DFT results

We ran DFT-r2SCAN on LuCuO3 (space group Pnma) and found that its distance to the next valence band is 0.00 eV.
When C17H14ClNO (space group P2_1) is calculated with r²SCAN+rVV10, the distance to the next valence band is 0.00 eV.
When K2 O6 Pb1 Rh2 (space group C2/m) is calculated with DFT-r2SCAN, the distance to the next valence band is 0.00 eV.
When NaY(SO4)2 (sodium yttrium sulfate) (space group P2_1/m) is calculated with DFT-r2SCAN, the distance to the next valence band is 0.00 eV.